Simulation summary

SnPb5C4Ge2 (#1) by DFT-HSE06 → unit cell volume (Z = 1) 259.7 Å³
NbSe2Br2 (#2) by rev-vdW-DF2 → unit cell volume 264.7 Å³, number of formula units Z 2